Simulation summary

compound; space group; case; method; result
La₂Zn₅Sn; Cmcm; -; r2SCAN meta-GGA; "Drude plasma energy ħΩ_p 2.75 eV; √⟨v_F²⟩ 3.52 ×10⁵ m/s; ρλ 27.3 ×10⁻¹⁶ Ω m²; minimum plasma frequency 1.96 eV; largest intraband plasma frequency 3.45 eV; ρλ along the most favorable axis 18.1 ×10⁻¹⁶ Ω m²"
HgAsP; R3m; -; OFR2; ΔH_f 0.06 eV/atom
MgNi₂Ga; P4/mmm; fixed MgPd₂Ga cell; SOGGA; wavenumber of the lowest-lying optical phonon at the Brillouin zone centre (negative if imaginary) 89.42 cm-1
CuAl₂Se₄; I4̄2m; -; GGA-PBEsol; compression modulus 42 GPa
CaAgGa; Pnma; -; r2SCAN meta-GGA; "energy width ΔE of the hyperbolic window 0.00 eV; average interband ε₂ between 800 and 2500 nm 32"
Al₂Si₂SbP; Pm; (1+1) SL; GGA-PBEsol; ΔH_f -0.12 eV/atom
Hf3Pd2In3; P-62m; -; r2SCAN meta-GGA; ΔH_f -0.51 eV/atom
Y₄MgZn₂Al; R3̄m; -; r2SCAN meta-GGA; "bare conduction-electron plasma energy E_p 3.55 eV; minimum unscreened plasma energy over polarizations 3.46 eV; lowest plasmon energy 12.63 eV; solar energy absorption of an opaque layer 48 %; visible light transmittance of a 10 nm film 22 %; energy width ΔE of the hyperbolic window 0.00 eV"